[HSE06] BaCoNiAs2 in I-4m2, No. 119, constrained to the BaCoNiP2 lattice: computed band gap E_g = 0.00 eV